Computed values

According to r²SCAN, KNb3O6(SeO3)2 [Pbcm, No. 57] has a hole effective mass along [100] of 2.1 m₀, a mh* along b of 17 m₀ and a hole effective mass along [001] of 41 m₀.

At the HSE06 level, Ni(NH3)2Br2 [C2/m, No. 12] shows a calculated minimum vertical gap between the valence and conduction bands of 3.86 eV.

According to AMSET without the carriers' screening of phonons (r2SCAN's bands fitted to HSE06's, with spin-orbit coupling), BaCu2Se2 [Pnma] has an AMSET-calculated hole mobility μh at 600 K of 11 cm²/(V s), an AMSET-calculated p-type power factor maximized over carrier concentration at 600 K of 4.7 μW/(cm K²), a thermoelectric power from AMSET for 10¹⁹ holes/cm³ at 600 K of 343 μV/K, a figure of merit zT at 600 K and optimal hole doping, using an assumed value of κl of 0.21, a μh (AMSET, 600 K, second-best axis) of 7 cm²/(V s) and a hole POP scattering rate at 600 K (undoped crystal) of 209.0 per ps.

At the r2SCAN+U and HSE06 level, K2FeCl5·H2O [Pnma] shows an ion-clamped dielectric constant of 2.82, an ionic dielectric constant of 4.27, an index of refraction of 1.68, a Δn of 0.070, a below-gap reflectance of 0.064 and an electronic polarisability of 21.2 Å³ per formula unit. As measured, it has a refractive index of 1.75 (erythrosiderite, at 589 nm, single tabulated value).

At the HSE06 level, a copper interstitial in glassy O-Hf-Si-N (18.2 at.% Hf, 18.2 at.% Si and 18.2 at.% N, balance O) (site-averaged) (remark: this method missed its lab check in oxides; a learned potential made the glass; only 3 of 6 sites gave a value) shows a vertical level position in the gap measured from EV, charge change +1 to +2 of -0.03 eV and an unrelaxed charge transition level, energy below E_CBM, +1 → +2 in the +1 geometry of 4.40 eV.

At the r²SCAN level, the (10-10) face of YIr6Ge3Si [P-6m2, No. 187] (top layer a half-occupied layer of Ir, then 2 Ge) shows a work function φ of 4.68 eV.

At the r²SCAN level, MgHgSi2As4 [I-4] shows a sum of the elastic compliance constants s11 and s12 at 0 K of 11.8 1/TPa, an elastic compliance S13 at 0 K of -7.28 1/TPa and an elastic compliance S33 at 0 K of 20.7 1/TPa.

According to r²SCAN, ScHf2Rh3 [P4/mmm, No. 123] has a density of states at the Fermi level with spin-orbit coupling of 0.80 per eV per atom and an atomisation energy per atom including spin-orbit effects of 6.26 eV atom⁻¹.

According to r2SCAN+rVV10, Cs2ReI6 [Fm-3m, No. 225] has a cesium 5p occupation number per atom of 6.0, a Cs 5p-band center vs. VBM (occupied states) of -7.49 eV, a rhenium 5d occupation number per atom of 5.6, a Re 5d-band center vs. VBM (occupied states) of -2.62 eV, an iodine 5p occupation number per atom of 5.4 and an I 5p-band center vs. VBM (occupied states) of -1.66 eV.

At the Boltzmann equation in PET-MAD, on a structure that the potential relaxed and DFT didn't level, YOF [I-4] (temperature: 300) shows an average phonon thermal conductivity at 300 K from Boltzmann transport with an ML potential of 1.61 W/(m·K), a largest principal value of the lattice thermal conductivity tensor at 300 K (machine learning interatomic potential, phonon BTE) of 1.77 W/(m·K), a lattice thermal conductivity along the least conductive direction at 300 K (BTE, machine-learned potential) of 1.29 W/(m·K), a max/min LTC anisotropy at 300 K (MLIP-BTE) of 1.37, an orientation-averaged phonon thermal conductivity at 300 K excluding phonon-isotope scattering (BTE with MLIP force constants) of 1.61 W/(m·K) and a mean frequency-normalised phonon linewidth at 300 K from MLIP-based Boltzmann transport of 4.36 %.

At the r²SCAN level, Pd2AuSe3 [P-3m1, No. 164] shows an ε″ (interband, 0.5 eV) of 35, an ε″ (interband, 0.75 eV) of 33, an ε″ (interband, 1 eV) of 27, an ε″ (interband, 1.25 eV) of 28, an ε″ (interband, 1.5 eV) of 32 and an ε″ (interband, 2 eV) of 29.

According to HSE06, strontium on the rubidium site (next to 3 Bi and 6 K) in Rb2K4SbBi [P-6m2, No. 187] (dopant: Sr, 12.5%) has a max. atomic spin moment ms of 0.012 μB.

At the r²SCAN level, antifluorite Mg2Ge [Fm-3m] (at 600 K) shows a phonon thermal conductivity (κph) of 4.9 W/(m·K), a kL (no isotope scattering) of 5.0 W/(m·K), a lattice thermal conductivity at a grain size of 100 nm of 3.9 W/(m·K), a lattice thermal diffusivity of 2.6 mm²/s, a CV per unit volume of 1.89 MJ/(m³ K) and a heat-capacity-weighted anharmonic linewidth-to-frequency ratio in percent of 2.6.

At the r²SCAN level, Y4AgSeS2 [P2/m] shows an ε″ (interband, 3 eV) of 5.1 and an ε″ (interband, 5 eV) of 4.8.

At the r²SCAN level, Lu2GeO5 [P21/c, No. 14] (at 600 kelvin) shows a cubic anharmonic force as a percentage of the harmonic force at classical thermal displacements of 21, a percentage contribution of four-phonon processes to the scattering of heat-carrying phonons of 16 and a tunnelling contribution as a percentage of thermal conductivity of 32.

According to r2SCAN+rVV10 shifted to the HSE06 gap, SrCa5Te6 [C2/m, No. 12] has a calculated absorption onset relative to the band gap of 1.05 eV, a direct absorption onset at α = 10 μm⁻¹ of 3.46 eV, a linear absorption coefficient (direct transitions, 589 nm) of 0.00 per μm and a photovoltaic efficiency limit of a 0.5 μm film from direct optical transitions of 1.4 %.

At the r²SCAN level, MgInVS4 [Imma, No. 74] shows a convex hull distance ΔE_hull of 50 meV atom⁻¹, a cohesive energy of 4.10 eV atom⁻¹ and a ρ_calc of 3.61 g cm⁻³.

According to PBEsol, NaAlSnTe4 [I-4] (remark: doubtful) has a harmonic mean of the directional hole effective masses of 1.054 m₀.

At the r2SCAN+SOC level, SrSnSe2 [Cm, No. 8] (remark: The undoped crystal's own electrons and holes change the coefficient by 10 μV/K or more up to 10¹⁸ per cm³ at 600 K and up to 10¹⁹ at 900 K, and the second set's often at heavier doping and lower temperature too. Those values hang on the gap, and on giving electrons and holes the same relaxation time. r2SCAN usually makes a gap too narrow. HSE06 gives these bands a gap of 0.62 eV) shows a Seebeck coefficient S of the undoped material at 300 K of 40 μV/K, a Seebeck coefficient S of the undoped material at 600 K of 15 μV/K and a Seebeck coefficient S of the undoped material at 900 K of 1 μV/K.

At the r²SCAN level, Ca2In3Ga2 [C2/m, No. 12] shows a K0 of 47 GPa.

According to r²SCAN, La2Rh3PtSi4 [P-4m2, No. 115] has a Rh–Si nearest-neighbor distance of 2.44 Å, a Pt–Si nearest-neighbor distance of 2.48 Å and a La–Rh nearest-neighbor distance of 3.18 Å.

At the r2SCAN+U level, Li2MnF4 [P4322, No. 95] shows a magnetic moment of 0.71 Bohr magnetons per atom.

According to r²SCAN, SrPt2 [Fd-3m, No. 227] has an unscreened plasma energy ħω_pl of 4.5 eV, a root-mean-square Fermi velocity of 0.46 ×10⁶ m/s, a spin-summed Fermi-level DOS of 0.72 per eV per atom, a dimensionless electron–phonon coupling (EPC) strength λ of 0.54, a transport EPC parameter of 0.50 and an energy below which phonons contribute 50% of the transport coupling constant λtr of 10 meV.

According to r2SCAN with HSE06 band edges, interstitial zinc in tetragonal zinc orthotitanate (remark: further charges may be stable) has a free-to-bound emission linewidth at 300 K (hole capture in charge state +1) of 0.58 eV.